With PBEsol, we obtain for KSrSb (P4/nmm, No. 129) a unit cell volume of 256.7 Å³ and a number of formula units Z of 2.
Calculations on CuGePSe (R3m, No. 160) with PET-OMat-S (machine-learned potential) yield a unit-cell volume (hexagonal axes, Z = 3) of 252.3 Å³ and a volume per atom of 21.02 Å³.
Calculations on ordered In<sub>0.5</sub>Ga<sub>0.5</sub>Sb (R-3m, No. 166) with r2SCAN yield a unit cell volume (hexagonal axes, 12 atoms) of 310.7 Å³.
With r2SCAN+U, we obtain for K<sub>2</sub>Ni<sub>2</sub>O<sub>3</sub> (P2<sub>1</sub>/c, No. 14) a volume of the conventional unit cell (Z = 2) of 205.4 Å³.
Calculations on CuBaAs (P-6m2, No. 187) with SevenNet-0 (machine-learned potential) yield a volume of the unit cell (Z = 1) of 77.45 Å³ and a volume per atom of 25.82 Å³.
With BEEF-vdW, we obtain for Zr<sub>2</sub>HSe (P3m1, No. 156) a cell volume V of 68.20 Å³ and a number of atoms in the cell of 4.
Calculations on anti-La2O3-type Mg<sub>3</sub>N<sub>2</sub> with HSE06 yield a conventional cell volume of 56.92 Å³, a number of formula units Z of 1 and a volume per atom of 11.38 Å³.
Calculations on TaIrCo4 (F-43m) with MACE-MPA-0 (machine-learned potential) yield a volume of the conventional unit cell of 298.9 Å³, a number of formula units Z of 4 and a volume per atom of 12.46 Å³.
With r2SCAN+rVV10, we obtain for La<sub>2</sub>TeS<sub>2</sub> (P-3m1, No. 164) a volume of the unit cell of 150.6 Å³ and a number of atoms in the cell of 5.
With PBE+D3(BJ), we obtain for AlB7As8 (Pmm2) a volume of the conventional unit cell (16 atoms) of 293.3 Å³.
Calculations on YSc<sub>2</sub>InGa<sub>2</sub>N<sub>6</sub> (Cm, No. 8) with r2SCAN yield a volume of the unit cell (24 atoms) of 278.3 Å³.
Calculations on Ag<sub>2</sub>Se (P-3m1, No. 164) with rSCAN yield a unit cell volume of 61.66 Å³ and a number of formula units Z of 1.
Calculations on Co<sub>2</sub>Ni<sub>2</sub>AlSi<sub>7</sub> (Fmm2, No. 42) with PBE yield a unit-cell volume of 635.0 Å³ and a number of formula units Z of 4.
Calculations on Li<sub>3</sub>Al<sub>3</sub>O<sub>2</sub>(CN<sub>2</sub>)<sub>4</sub> (P-3m1, No. 164) with r2SCAN yield a volume of the conventional unit cell of 184.6 Å³ and a number of atoms in the cell of 20.
With AM05, we obtain for Ge<sub>3</sub>O<sub>4</sub> (Pbam, No. 55) a volume of the conventional unit cell (14 atoms) of 183.5 Å³.
Calculations on LaRu<sub>2</sub>SiP (I4mm, No. 107) with r2SCAN yield a unit cell volume of 174.7 Å³ and a number of formula units Z of 2.